Na2PtSi2 (space group P-3m1) / PET-MAD-S 1.6 (machine-learned potential) / volume of the conventional unit cell (Z = 1) 144.2 Å³
monoclinic Ba2Ca2Hf2O7(O2) (space group P2_1, monoclinic) / DFT-r2SCAN / unit cell volume (Z = 2) 449.7 Å³
tetragonal Al8NP7 (space group P-4m2, tetragonal) / GFN1-xTB (tight binding) / conventional cell volume 324.4 Å³ / number of atoms in the cell 16
tetragonal KPdBi2 (space group P4/nmm, tetragonal) / DFT-PBE / unit cell volume 265.0 Å³ / number of atoms in the cell 8
hexagonal CaCuSi (space group P-6m2, hexagonal) / DFT-r2SCAN / cell volume 60.06 Å³ / number of atoms in the cell 3 / volume per atom 20.02 Å³
rhombohedral ordered Mg0.5Zn0.5O (space group R-3m, rhombohedral) / rigid-ion Morse (force field) / unit-cell volume (hexagonal axes, 12 atoms) 111.4 Å³
monoclinic BaSrCa2O8 (space group C2/m, monoclinic) / DFT-PBEsol / unit-cell volume 334.6 Å³ / number of atoms in the cell 24 / volume per atom 13.94 Å³
orthorhombic NdTiTaO6 (space group Pna2_1, orthorhombic) / DFT-r2SCAN / cell volume (Z = 4) 441.7 Å³ / volume per atom 12.27 Å³
B2 MnPd (space group Pm-3m, cubic) / DFT-r2SCAN (remark: not the ground state) / unit cell volume (Z = 1) 30.09 Å³
tetragonal W3Ge (space group P4/mmm, tetragonal) / DFT-r2SCAN / unit cell volume 61.95 Å³ / number of formula units Z 1
trigonal CuAgB2C2 (space group P-3m1, trigonal) / rev-vdW-DF2 / unit cell volume (Z = 1) 59.21 Å³ / volume per atom 9.868 Å³
hexagonal NaNbTe2 (space group P-6m2, hexagonal) / DFT-PBEsol / unit cell volume 98.96 Å³ / number of atoms in the cell 4